compound; symmetry; functional; result
In6TeSe2S3; Cm, No. 8; MACE-MPA-0+D3(BJ) (machine-learned potential); "volume of the conventional unit cell 707.5 Å³; number of formula units Z 2"
Ag2AlF5; P4/mmm, No. 123; DFT (PBEsol); "volume of the conventional unit cell (8 atoms) 110.1 Å³; volume per atom 13.76 Å³"
Ba2CeYTi2N6; P-1, No. 2; r2SCAN meta-GGA; "volume of the conventional unit cell 406.8 Å³; number of atoms in the cell 24"
AlSb; Cmcm, No. 63; DFT (PBEsol); "volume of the conventional unit cell 183.5 Å³; number of formula units Z 4"